Crystal & Symmetry & Theory & Result \\
\hline
monoclinic Na$_{5}$NpS$_{5}$ & C2/m & r²SCAN & cell volume (Z = 2) 534.4 Å³ \\
cubic La$_{2}$MgTl & Fm$\bar{3}$m & SCAN & volume of the conventional unit cell 493.5 Å³; number of formula units Z 4; volume per atom 30.84 Å³ \\
ZrGa3 & I4/mmm & r²SCAN & unit cell volume (8 atoms) 137.5 Å³ \\
CaMgSnAs2 & Cmc21 & r2SCAN+rVV10 & unit cell volume 515.8 Å³; number of atoms in the cell 20 \\
face-centered cubic gold & - & MACE-MPA-0 (machine-learned potential) & cell volume 72.33 Å³; number of atoms in the cell 4 \\
tetragonal neodymium ditelluride (NdTe$_{2}$) & P4/nmm & MS2 & volume of the unit cell 179.4 Å³; number of atoms in the cell 6 \\
tetragonal AlNaPt$_{2}$ & P4/mmm & r2SCAN+rVV10 & volume of the unit cell (Z = 1) 63.64 Å³; volume per atom 15.91 Å³ \\
Gd(OH)2Cl & P21/m & r2SCAN+rVV10 & volume of the unit cell (12 atoms) 141.5 Å³ \\